DFT results

compound & space group & system & functional & remark & result \\
\hline
Fe3SnGe2 & P6/mmm, hexagonal & - & r2SCAN meta-GGA & - & elastic tensor component C11 226 GPa; elastic tensor component C12 79.9 GPa; elastic tensor component C13 53.5 GPa; elastic tensor component C33 224 GPa; elastic tensor component C44 40.1 GPa \\
TaVSn2 & I4mm, tetragonal & pressure: 3 GPa & PET-OMAD-S (machine-learned potential) & - & softest optical mode frequency at q = 0 (negative if unstable) 72.09 cm^-1 \\
NaLaScNbO6 & C2/m & - & r2SCAN meta-GGA & - & sodium electric field gradient (Vzz) -1.10 ×10²¹ V/m²; Na-site field-gradient asymmetry parameter 0.08; modulus of the sodium nuclear quadrupole coupling e²Qq/h 2.77 MHz; highest NQR transition frequency for Na 1.38 MHz; lanthanum electric field gradient (Vzz) -14.1 ×10²¹ V/m²; La-site field-gradient asymmetry parameter 0.50 \\
La2Mg16Al & R3m, rhombohedral & - & r2SCAN meta-GGA & - & nearest-neighbour bond length d(Mg–Al) 2.92 angstrom; Mg–Mg nearest-neighbor distance 2.95 angstrom; nearest-neighbour bond length d(La–Al) 3.38 angstrom; nearest-neighbour bond length d(La–Mg) 3.62 angstrom \\
InSb2Se & C2/m & - & r2SCAN+rVV10 & - & computed SOC-corrected band gap 0.00 eV \\
La2Pt2Cu & Immm, orthorhombic & - & r2SCAN meta-GGA & - & lanthanum electric field gradient (Vzz) 6.68 ×10²¹ V/m²; modulus of the lanthanum nuclear quadrupole coupling e²Qq/h 33.3 MHz; highest NQR transition frequency for La 7.05 MHz; copper electric field gradient (Vzz) 7.56 ×10²¹ V/m²; Cu-site field-gradient asymmetry parameter 0.68 \\
Ba3La4O9 & R3 & - & r2SCAN meta-GGA & - & average ε∞ 3.965; n∞ (orientational average) 1.991; Δn (ne − no) -0.013 \\
Sr3ScSn12 & P4/mmm, tetragonal & - & r2SCAN meta-GGA & metallic, and in good metals electrons carry most of the heat & K/μ 2.02; longitudinal wave speed cL 3.49 km s⁻¹; shear wave velocity 1.91 km s⁻¹; average sound velocity 2.13 km s⁻¹; TD 210 K; κ_min 0.45 W/mK \\
Sc5Se4S & Immm, orthorhombic & - & r2SCAN meta-GGA & - & luminous transmittance of a 10 nm thick film 77 %; spectral width of the hyperbolic regime 0.00 eV; mean ε2 over 800–2500 nm (interband only, no Drude term) 6.3 \\
MgV2O3 & P-3m1 & temperature: 300, mass of: Mg, mass: 50.9 & Boltzmann equation in r2SCAN+U, with Mg's mass set to 50.9 & - & mean fractional linewidth ⟨Γ/ω⟩ at T = 300 K from the phonon BTE (r2SCAN+U, one element assigned a different mass) 0.82 %; relative coherence contribution to the lattice thermal conductivity at 300 K (BTE, r2SCAN+U, mass of one element modified) 0.80 %; proportion of heat-carrying phonon scattering caused by 4-phonon interactions at 300 K (Peierls-Boltzmann equation, r2SCAN with a Hubbard U correction, one element assigned a different mass) 7.8 %; κ-weighted median phonon MFP at 300 K with mass substitution on one element (Boltzmann transport, r2SCAN with Hubbard U) 47.2 nm \\
Cu2MnTeO6 & R3, rhombohedral & - & HSE06 hybrid DFT & - & computed VBM–CBM gap 0.07 eV \\
CsRb2BiO4 & I-42m, tetragonal & - & HSE06 hybrid DFT & - & computed VBM–CBM gap 3.51 eV \\
Li4MnTiO6 & C2, monoclinic & - & r2SCAN+U & - & elastic tensor component C11 295 GPa; elastic tensor component C12 71.4 GPa; elastic tensor component C13 35.7 GPa; elastic tensor component C22 292 GPa; elastic tensor component C23 32.1 GPa; elastic tensor component C33 227 GPa \\
tetragonal lead titanate & - & F substitutional on O, 1b site (0.5, 0.5, 0.84), under growth conditions most favorable to the defect & r2SCAN with HSE06 band edges & further charges may be stable & defect formation energy ΔHD,q (q = +1, EF = EV) -1.49 eV; defect formation energy ΔHD,q (q = 0, EF = EV) 1.05 eV \\
Sc3Tl2InTe6 & C2/m, monoclinic & - & DFT (PBEsol) & - & volume per atom 29.7 A^3/atom \\
Ti6BP2 & P-62m, hexagonal & - & r2SCAN meta-GGA & - & occupation n_3d per Ti atom 3.0; occupied Ti 3d band centre relative to EF -1.74 eV; occupation n_2p per B atom 2.8; occupied B 2p band centre relative to EF -2.54 eV; occupation n_3p per P atom 3.9; occupied P 3p band centre relative to EF -4.28 eV \\
Sc6BTe5 & C2/m, monoclinic & - & r2SCAN meta-GGA & - & magnitude of ms(Sc) with SOC 0.19 Bohr magnetons \\
Ni4AlSi3 & R3, rhombohedral & - & r2SCAN meta-GGA & - & nearest-neighbour bond length d(Ni–Si) 2.31 angstrom; nearest-neighbour bond length d(Ni–Al) 2.43 angstrom \\
SrCa3Pd8 & R3m, rhombohedral & - & r2SCAN meta-GGA & metallic, and in good metals electrons carry most of the heat & K/μ 2.69; longitudinal wave speed cL 4.44 km s⁻¹; shear wave velocity 2.21 km s⁻¹; average sound velocity 2.48 km s⁻¹; TD 276 K; κ_min 0.69 W/mK \\
MoTe2 & P-6m2 & Nb on Mo's site, site 2h at 1/3 2/3 0.32, in the growth that favours it most & r2SCAN+rVV10 with HSE06 band edges & - & formation energy with the Fermi level at midgap -0.03 eV \\
Y4O3(O2)3(001) surface & P2/m, monoclinic & - & r2SCAN+rVV10 & - & VBM depth below vacuum 6.58 eV \\
MnGeO3 (manganese metagermanate) & Pmma, orthorhombic & - & r2SCAN + SOC & - & manganese orbital moment m_orb for S ∥ a -0.003 Bohr magnetons; orbital moment μL of Mn for spins parallel to the c axis -0.002 Bohr magnetons \\
anhydrite (calcium sulfate) & - & Ca monovacancy, in the growth environment that most promotes this defect & r2SCAN with HSE06 band edges & further charges may be stable & defect formation energy ΔHD,q (q = -1, EF = EV) 4.35 eV; defect formation energy ΔHD,q (q = -2, EF = EV) 6.96 eV \\
Li2CN2 & R-3 & - & HSE06 hybrid DFT & - & computed VBM–CBM gap 4.72 eV \\
Rb2CuNiCl6 & P-3m1, trigonal & - & PBEsol+SOC & - & net spin moment 0.30 μB per atom \\
CdBe2S3 & Cc, monoclinic & - & DFT (PBEsol) & - & volume per atom 17.1 A^3/atom \\
Sc11Nb3O24 & P1 & Nb on Sc's site, site 1a at 0.18 0.36 0.88 & HSE06 hybrid DFT & further charges may be stable & transition level ε(1+/2+) measured from the VBM 3.73 eV; transition level ε(1+/2+) measured down from the CBM 1.07 eV; transition level ε(0/1+) measured from the VBM 4.22 eV \\
Y6BiO12 & R-3 & -4.5% biaxial strain in the (11-20) plane & r2SCAN+SOC & - & volume per atom 13.3 A^3/atom \\
Mg2Ga4Sn(111) surface & I4/mmm, tetragonal & - & r2SCAN meta-GGA & - & WF 4.13 eV \\
Bi2O2S (bismuth oxysulfide) & I4/mmm, tetragonal & - & r2SCAN+rVV10 & - & volume per atom 17.5 A^3/atom \\
MgCdSi2P4 & I-4, tetragonal & neutral Si monovacancy, Wyckoff position 2b (0, 0, 0.5), in the Si-rich limit & r2SCAN meta-GGA & ends as P on Si's site beside a vacancy of P & Δμ_tot 0.0 Bohr magnetons \\
C4H17N8O4PS2 & P-1 & - & HSE06 hybrid DFT & - & computed VBM–CBM gap 4.19 eV \\